We ran r2SCAN+rVV10 on melt-quenched amorphous NbTaTiOx (Nb:Ta:Ti = 40:30:30) (remark: a learned potential made the glass) and found that its harmonic heat capacity at 500 K is 0.512 kJ/(kg K) and its harmonic heat capacity at 600 K is 0.531 kJ/(kg K).
When the (001) surface of Ag(AsF6)2 [P-1] (ending in F over F and AsF) is calculated with r2SCAN+rVV10 (remark: The electron affinity lies outside the usual range, so it may be wrong), the E_surf is 0.1 J/m2.
When ordered Ga₀.₂₅Al₀.₇₅P₀.₅As₀.₅ [P3m1, trigonal] is calculated with hybrid DFT (HSE06), the theoretical largest eigenvalue gap in the neighborhood of the Fermi level is 2.099 eV and the theoretical E_gap (HOMO-LUMO) is 2.099 eV.
We ran DFT (r2SCAN) on CsCmNb2O7 [Pmc21] and found that its theoretical minimum direct energy gap is 2.29 eV.
We ran DFT (r2SCAN) on C54 TiSi2 [Fddd] and found that its electrical resistivity due to phonon scattering at 300 K in the direction of highest conductivity (r²SCAN plus any spin-orbit coupling correction) is 10.34 micro-ohm cm.
We ran hybrid DFT (HSE06) on LiHCl₂ [Cm, monoclinic] and found that its theoretical band gap is 7.2 eV.
We ran r2SCAN shifted to the HSE06 gap on bismuth metaphosphate (BiP₃O₉) [C222₁, orthorhombic] and found that its photon energy hν at the 1 per micron onset of direct absorption is 6.52 eV, its theoretical optical absorption onset relative to Eg is 0.07 eV, its photon energy hν at the 10 per micron onset of direct absorption is 6.58 eV, its α at 589 nm (direct transitions only) is 0.00 per μm and its maximum theoretical PV efficiency for a 0.5-micrometer-thick absorber (direct absorption only) is 0.0 %.
We ran r2SCAN+rVV10 on P-6m2 WC(10-10) on P-3m1 Rb2PtC2(10-10) (remark: this method failed a lab check: work of separation) and found that its ideal work of separation is 0.60 J/m2.